DFT results

- trigonal Y₃CuZn₂ in P-3m1, no. 164: r2SCAN unit cell volume (6 atoms) 132.2 Å³, volume per atom 22.03 Å³
- monoclinic HfTi₅C₄ in C2/m, no. 12: PBEsol unit cell volume 247.6 Å³, number of formula units Z 2, volume per atom 12.38 Å³
- orthorhombic CaCuO₂ in Cmcm, no. 63: PET-OMAD-S (machine-learned potential) unit cell volume (Z = 4) 197.2 Å³
- AgCdSb2O7 in Imma: r2SCAN unit cell volume (Z = 4) 542.5 Å³, volume per atom 12.33 Å³
- tetragonal Mg₃Ag₁₃ in P4mm, no. 99: EAM (force field) unit cell volume 286.5 Å³, number of atoms in the cell 16
- tetragonal CoTe in I4/m, no. 87: MACE-MPA-0 (machine-learned potential) unit cell volume (16 atoms) 310.7 Å³
- orthorhombic CdInCrS₄ in Imma, no. 74: r2SCAN unit cell volume 596.7 Å³, number of formula units Z 4
- trigonal CsSnBiBr₆ in P-31c, no. 163: HSE06 unit cell volume (Z = 2) 812.0 Å³
- YAuCuSi2 in I-4m2: PET-OMAD-S (machine-learned potential) unit cell volume 165.9 Å³, number of atoms in the cell 10
- monoclinic Y₂CoRhO₆ in P2₁/c, no. 14: r²SCAN+U unit cell volume 216.8 Å³, number of atoms in the cell 20
- rhombohedral Fe₃Sb₂O₇Br in R3m, no. 160: r²SCAN+U+rVV10 unit cell volume (hexagonal axes) 572.9 Å³, number of formula units Z 3, volume per atom 14.69 Å³
- cubic Ba₂AuAs in Fm-3m, no. 225: PBE unit cell volume (16 atoms) 514.7 Å³
- ErAG (Er₃Al₅O₁₂): PBE0 unit cell volume (160 atoms) 1698 Å³
- tetragonal BaO2 in I4/mmm: r2SCAN unit cell volume 99.54 Å³, number of formula units Z 2, volume per atom 16.59 Å³
- trigonal MnInReO₇ in P-3, no. 147: r²SCAN+U+rVV10 unit cell volume 258.6 Å³, number of atoms in the cell 20
- Sr2AlNbO6 in Fm-3m: LDA unit cell volume (40 atoms) 455.2 Å³